Computed values

PET-MAD-S 1.6 (machine-learned potential) predicts that Ag1 Au2 Zn1 [P4/mmm] has a volume of the unit cell (Z = 1) of 66.71 Å³.

rMS-RPBEl predicts that As1 Au1 Pb1 [P3m1] has a volume of the unit cell (Z = 1) of 72.86 Å³.

EAM (force field) predicts that Co2 Pd1 Pt1 [Pmmm] has a volume of the unit cell (Z = 1) of 51.87 Å³ and a volume per atom of 12.97 Å³.

MACE-MPA-0 (machine-learned potential) gives Ag2 Ba1 S3 Se1 Si1 [P21] a volume of the unit cell of 391.7 Å³ and a number of formula units Z of 2.

GGA-PBE predicts that Nd2 O2 Te1 [P-3m1] has a volume of the unit cell of 107.7 Å³ and a number of formula units Z of 1.

r²SCAN+D3(BJ) predicts that F2 Ge1 N2 Sr2 [P-3m1] has a volume of the unit cell of 129.7 Å³ and a number of atoms in the cell of 7.

r²SCAN gives Mo8 N5 [P-4m2] a volume of the unit cell of 149.6 Å³ and a number of formula units Z of 1.

optB88-vdW gives Au1 Si1 Y1 [P63mc] (remark: doubtful: it relaxed to a cell whose proportions differ from the given one's by over 8%) a volume of the unit cell (6 atoms) of 123.7 Å³ and a volume per atom of 20.61 Å³.

r²SCAN+SOC gives Ge6 Ir4 La1 [I-42m] a volume of the unit cell of 400.0 Å³, a number of formula units Z of 2 and a volume per atom of 18.18 Å³.

HSE06+D3 predicts that FeB-type YNi has a volume of the unit cell of 150.2 Å³, a number of formula units Z of 4 and a volume per atom of 18.78 Å³.

GGA-PBEsol gives Ga1 In1 N4 Y2 [R3m] a volume of the unit cell (hexagonal axes) of 303.5 Å³ and a number of atoms in the cell of 24.

PET-OMat-S (machine-learned potential) gives Ag1 Zr2 [Immm] a volume of the unit cell (Z = 2) of 129.1 Å³.

HSE predicts that C4 Ge1 Si3 [Pmn21] has a volume of the unit cell of 170.6 Å³ and a number of formula units Z of 2.

r²SCAN gives V11Ge8 [Pnma] a volume of the unit cell (Z = 4) of 1074 Å³ and a volume per atom of 14.13 Å³.

GGA-PBEsol gives Co5 Cr1 Cu2 [I4/mmm] (remark: doubtful) a volume of the unit cell of 169.3 Å³ and a number of atoms in the cell of 16.

DFT-LDA gives Al2 In2 P1 Sb3 [P-4m2] a volume of the unit cell of 232.2 Å³, a number of formula units Z of 1 and a volume per atom of 29.02 Å³.